First-principles data

With r²SCAN, we obtain for BaLaGaO4 (P212121) a highest mode slope of 6.2 cm-1/GPa, a highest mode Gruneisen parameter of 0.94, a least Gruneisen parameter of modes from 50 cm-1 of 0.36 and a bulk modulus of 106 GPa.
With HSE06, we obtain for Pt substituting for Zr in a-Zr33.33O66.67 (remark: this method missed its lab check; a learned potential made the glass) a standard deviation over sites of the vertical level above valence band (charge -3 to -2) of 0.42 eV and a standard deviation over sites of the vertical level above valence band (charge -4 to -3) of 0.76 eV.
With r²SCAN, we obtain for Bi2OSe2 (Ibam) an energy of formation of -0.6 eV/atom.
Calculations on Ga4Se5S (Cm) with HSE06 yield a volume of 28 Å³/atom.
With r2SCAN+U+rVV10, we obtain for Cs2MnVBr6 (Fm-3m) an effective density of valence states at 300 K of 6.8e+20 per cm³, a distance to the next valence band of its spin of 0.00 eV and a distance to the valence top of the other spin of 1.09 eV.
Calculations on In2CaF8 (C2/m) with r²SCAN yield a vibrational free energy (50 K) of 48 meV/atom, a vibrational free energy (100 K) of 45 meV/atom, a vibrational free energy (200 K) of 32 meV/atom, a vibrational free energy (298 K) of 9 meV/atom, a vibrational free energy (600 K) of -99 meV/atom and a vibrational free energy (1000 K) of -301 meV/atom.
Calculations on the AlGaAs2(110)/Ni3Sb interface with r2SCAN with HSE06 band edges (remark: this method failed its lab check) yield an electron barrier of 0.86 eV and a hole barrier of 0.87 eV.
Calculations on MnS (Fm-3m) with PBEsol (remark: not the ground state) yield a density of 4.736 g/cm³, a mean distance to the nearest neighbour of 2.480 Å, a lattice constant a of 4.960 Å and a mean distance from the Mn site to its 6 nearest neighbours of 2.480 Å. Experiment gives it a density of 4.0546 g/cm³ (rock salt, 298 K, X-ray density) and a = 5.224 Å (face-centred cubic).